compound & symmetry & functional & electronic density of states at the Fermi level N(E_F) [per eV per atom] \\
\hline
Ag3Sc & Pm-3n, No. 223 & r2SCAN & 0.063 \\
Zr2AuP & R-3m & r2SCAN & 0.40 \\